Experiment gives As2S5 (phase not stated) a formation enthalpy of -146 kJ/mol (298 K).
Q: What does r²SCAN+rVV10 give for As₄S₁₀ (arsenic pentasulfide) (space group #217) (no spin)?
A: The ΔE_f is 0.17 eV/atom.

Q: What does MACE-MPA-0+D3(BJ) (machine-learned potential) give for NaTlS₂ (space group #166)?
A: The ΔE_f is -0.65 eV/atom.

Q: What does r2SCAN give for ordered Hf₀.₄Zr₀.₆O₂ (space group #44)?
A: The ΔE_f is -3.71 eV/atom.

Q: What does PBE give for RbMgP (space group #194)?
A: The ΔE_f is -0.50 eV/atom.

Q: What does r2SCAN give for NaLa(CO3)2 (space group Pmc21)?
A: The ΔE_f is -2.28 eV/atom.

Task: estimate the r2SCAN result for Na2Zn2TeO6 (space group C2221).
Answer: ΔE_f -1.59 eV/atom

Q: What does revTPSS give for a sheet of In3Al2GaSe6 (remark: doubtful: it includes the strain energy of another functional's geometry)?
A: The ΔE_f is -0.58 eV/atom.

Task: estimate the r²SCAN+U result for Mn(BF₄)F (space group #36).
Answer: ΔE_f -3.01 eV/atom

Task: estimate the r2SCAN result for Ca₃Ni₉Zn₄In₂ (space group #65).
Answer: ΔE_f -0.24 eV/atom

Q: What does r²SCAN+rVV10 give for Ca₂HgN₂ (space group #139)?
A: The ΔE_f is -0.73 eV/atom.

Q: What does r2SCAN give for CsLaW2O8 (space group P4/nnc)?
A: The ΔE_f is -2.75 eV/atom.

Task: estimate the r2SCAN result for RbAlSi2O6 (space group C2221).
Answer: ΔE_f -3.03 eV/atom

Task: estimate the r2SCAN result for KLaCo₄P₄ (space group #123).
Answer: ΔE_f -0.77 eV/atom

Task: estimate the r2SCAN result for InScAl₂N₄ (space group #166) (remark: doubtful: it includes the strain energy of another functional's geometry).
Answer: ΔE_f -1.17 eV/atom

Q: What does r2SCAN give for LiVSiO₅ (space group #11)?
A: The ΔE_f is -2.67 eV/atom.

Task: estimate the PBE result for Sc4Hf3O12 (space group P-1).
Answer: ΔE_f -3.49 eV/atom

Q: What does r²SCAN+rVV10 give for TlInCl₂ (space group #59)?
A: The ΔE_f is -1.09 eV/atom.

Measurements on Ca4Al2Fe2O10 (Ima2) find a formation enthalpy of -5090.3 kJ/mol, or -2.931 eV/atom (293 K).
Task: estimate the r2SCAN result for Ca₂FeAlO₅ (tetracalcium aluminoferrite) (space group #1).
Answer: ΔE_f -2.85 eV/atom

Q: What does r2SCAN give for Al₂CO (aluminum monoxycarbide) (space group #166)?
A: The ΔE_f is -1.22 eV/atom.

When CeN (Fm-3m) is measured, the formation enthalpy is -78.2 kcal/mol (298 K).
Task: estimate the PBE result for CeN (space group Fm-3m) (no spin).
Answer: ΔE_f -1.46 eV/atom

Q: What does r2SCAN give for La2OS2 (space group P21/c)?
A: The ΔE_f is -3.00 eV/atom.

Task: estimate the r2SCAN result for Zr₂CN (space group #123) (no spin).
Answer: ΔE_f -1.52 eV/atom

Task: estimate the rVV10 result for TiW₇ (space group #229).
Answer: ΔE_f -0.06 eV/atom

Task: estimate the r²SCANh result for ZnAlAsTe (space group #31).
Answer: ΔE_f -0.60 eV/atom

Q: What does PBEsol give for Rb₆Te₂Se (space group #71)?
A: The ΔE_f is -1.00 eV/atom.

Q: What does HSE06+D3 give for GeAsH (space group #156)?
A: The ΔE_f is 0.10 eV/atom.

Task: estimate the r2SCAN result for Li₂CaTiO₄ (space group #62).
Answer: ΔE_f -2.93 eV/atom

Task: estimate the r2SCAN result for TiSi₅O₁₂ (space group #23).
Answer: ΔE_f -3.02 eV/atom

Q: What does r2SCAN give for RaPdTl (space group #189)?
A: The ΔE_f is -0.45 eV/atom.

Task: estimate the r²SCAN+rVV10 result for AcGaF₆ (space group #148).
Answer: ΔE_f -3.80 eV/atom

Task: estimate the r2SCAN result for TmScO3 (space group Pnma).
Answer: ΔE_f -3.90 eV/atom

Task: estimate the SevenNet-l3i5 (machine-learned potential) result for TiMoCo₆ (space group #187).
Answer: ΔE_f -0.20 eV/atom